Computed values

Q: What does DFT-PBEsol give for Al4Os8Ge3Si6 (#9)?
A: The total magnetic moment is 0.00 μB/formula unit.

Q: What does r²SCAN+rVV10 give for MnBa3N3 (#176) (remark: other calculations of this phase find no net moment)?
A: The total magnetic moment per formula unit is 1.92 μ_B.

Task: estimate the DFT-HSE06 result for Ag3TlSe2 (#164).
Answer: net moment per formula unit 0.00 μB

Task: estimate the DFT-PBE result for PtRhTbGe (#33) (remark: 4f moments left out).
Answer: total magnetic moment 0.00 μB per formula unit

Q: What does DFT-HSE06 give for In3ScO6 (#146)?
A: The magnetic moment is 0.00 μB per formula unit.

Q: What does PBEsol+SOC give for Fe3Cr (#223) (remark: doubtful)?
A: The total magnetic moment is 5.48 μB per formula unit.

Task: estimate the DFT-r2SCAN result for Co2O(AsO4) (I41/amd).
Answer: total magnetization 0.00 μB per formula unit

Task: estimate the r²SCAN+rVV10 result for Ga8In2As9P (#1).
Answer: total magnetic moment 0.00 μB per formula unit

Q: What does DFT-r2SCAN give for GaV6Si (#38)?
A: The total spin moment is 0.00 μB/formula unit.

Q: What does r²SCAN+U give for CaMnO(SeO3) (Pnma)?
A: The net magnetic moment is 0.00 μB/formula unit.

Task: estimate the r²SCAN+U result for VNpCsCl6 (#149).
Answer: total spin moment 7.00 μB per formula unit

Q: What does r²SCAN+U give for WNiSrBaO6 (#216)?
A: The total magnetic moment is 0.00 μB per formula unit.

Q: What does DFT-r2SCAN give for Pb2OF2 (P42/mcm)?
A: The total spin moment per formula unit is 0.00 μB.

Task: estimate the DFT-r2SCAN result for FeCo4Ge (C2/m).
Answer: magnetic moment 9.7 μB per formula unit

Task: estimate the DFT-r2SCAN result for YH3 (#139).
Answer: total magnetization 0.00 μB per formula unit

Task: estimate the r²SCAN+U result for Mn2OF3 (P-1).
Answer: magnetic moment 0.00 μB/formula unit

Q: What does r²SCAN+rVV10 give for Pb2Na2S3 (#164)?
A: The total magnetic moment per formula unit is 0.00 μ_B.

Q: What does vdW-DF3-opt2 give for melilite-type ZnPb2Si2O7?
A: The total magnetization is 0.00 μB per formula unit.

Task: estimate the DFT-r2SCAN result for Lu3Gd5O12 (#24).
Answer: magnetic moment 7.0 μB per formula unit

Task: estimate the DFT-r2SCAN result for Gd2WO6 (P2/c).
Answer: magnetic moment 0.00 μB/formula unit

Task: estimate the DFT-r2SCAN result for GaCo4Mn2Sb (#123).
Answer: magnetic moment 10.17 μB per formula unit

Task: estimate the DFT-r2SCAN result for PuB12 (#225).
Answer: total spin moment per formula unit 0.00 μB

Q: What does DFT-r2SCAN give for YNiPdSn (F-43m)?
A: The total spin moment is 0.00 μB/formula unit.

Q: What does r²SCANh give for PaLaSe4 (#166)?
A: The magnetic moment is 0.00 μB per formula unit.